Calculated properties

Within DFT (PBEsol), CrFeIr2 in P2/m (2 + 2 superlattice) is found to have an average distance from Cr to its 12 nearest neighbors of 2.592 Å and an average distance from Fe to its 12 nearest neighbors of 2.596 Å.